r2SCAN+U predicts that SrFe2O4 (space group P21/m) has a S<sub>vib</sub>(50 K) of 6.3 J/(mol K), a S<sub>vib</sub>(100 K) of 29.4 J/(mol K), a S<sub>vib</sub>(200 K) of 86.8 J/(mol K), a S<sub>vib</sub>(298 K) of 137.9 J/(mol K), a S<sub>vib</sub>(600 K) of 245.7 J/(mol K) and a S<sub>vib</sub>(1000 K) of 331.8 J/(mol K). DFT (r2SCAN) predicts that LaGeSbO<sub>6</sub> (space group P312, #149) has a S<sub>vib</sub>(50 K) of 12.6 J/(mol K), a S<sub>vib</sub>(100 K) of 43.2 J/(mol K), a S<sub>vib</sub>(200 K) of 108.9 J/(mol K), a S<sub>vib</sub>(298 K) of 168.3 J/(mol K), a S<sub>vib</sub>(600 K) of 300.6 J/(mol K) and a S<sub>vib</sub>(1000 K) of 408.6 J/(mol K).